DFT results

ErHCl in #166, ultrathin sheet, 1 layer thick by rVV10 → cleavage energy Ecl 0.27 J m-2
InSiTe3 in #12, ultrathin sheet, 1 layer thick by r2SCAN+D3(BJ) → cleavage energy Ecl 0.27 J m-2
TiSn2TaS8 in P2/m, sheet, 2 layers by r2SCAN+D3(BJ)-ATM → cleavage energy Ecl 0.27 J m-2
As in #164, ultrathin sheet, N = 2 layers by r2SCAN+D4 → cleavage energy Ecl 0.26 J m-2
Sb2SeTe2 in #2, ultrathin sheet, N = 2 layers by PET-OMAD-S+D3(BJ) (machine-learned potential) (remark: doubtful) → cleavage energy Ecl 0.76 J m-2
PbZnTe2 in #160, ultrathin sheet, N = 3 layers by HSE06+D3 → cleavage energy Ecl 0.19 J m-2
CaCdI4 in C2/m, sheet, 1 layer by rVV10 → cleavage energy Ecl 0.25 J m-2
ordered Zr0.5Ti0.5SeTe in #6, ultrathin sheet, N = 2 layers by rVV10 → cleavage energy Ecl 0.43 J m-2